DFT results

Formula, Space group, Functional, DOS(EF) [per eV per atom]
V₅WMo₄, P4/mmm, r2SCAN meta-GGA, 0.65
CaLaMg₄, Imm2, r2SCAN meta-GGA, 0.98
Sc₄As₃Te, P6₃/mmc, r2SCAN meta-GGA, 0.23
Hf₂Rh₂Ag, P4/mbm, r2SCAN meta-GGA, 0.66
Fe₅Ge₃, Cmcm, r2SCAN meta-GGA, 0.53
Sc₆Ni₂Ge, Immm, r2SCAN meta-GGA, 0.62
SmMn₄Co₈, I4/mmm, r2SCAN meta-GGA, 0.55
Ba₆NiIn₂, P2₁/c, r2SCAN meta-GGA, 0.61